Simulation summary

crystal; space group; functional; remark; electrical conductivity per relaxation time σ/τ of the undoped material at room temperature [×10¹⁸ per Ω m s]; electrical conductivity per relaxation time σ/τ of the undoped material at 600 K [×10¹⁸ per Ω m s]; electrical conductivity per relaxation time σ/τ of the undoped material at 900 K [×10¹⁸ per Ω m s]
pyrite-type PbO2; Pa-3; r2SCAN with spin–orbit coupling; The undoped crystal's own electrons and holes change the coefficient by 10 μV/K or more up to 10²¹ per cm³ at 300 K, up to 10²¹ at 600 K and up to 10²¹ at 900 K, and the second set's often at heavier doping and lower temperature too. Those values, of which some even have their sign reversed, hang on the overlap, and on giving electrons and holes the same relaxation time. r2SCAN can close a real gap. HSE06 gives these bands no gap; 5.1; 10; 16